DFT results

ScAg2Al3 [P6/mmm, #191] / HSE03 / volume of the conventional unit cell 108.2 Å³ / number of atoms in the cell 6 / volume per atom 18.03 Å³
LiNd2S3 [C2/m, #12] / DFT-r2SCAN / unit-cell volume 546.5 Å³ / number of atoms in the cell 24
SiO2 [Pna21] / rigid-ion Morse (force field) (remark: doubtful) / unit cell volume 181.7 Å³ / number of atoms in the cell 12
ZrCuSiAs [P4/nmm] / DFT-r2SCAN / cell volume 129.4 Å³ / number of formula units Z 2 / volume per atom 16.17 Å³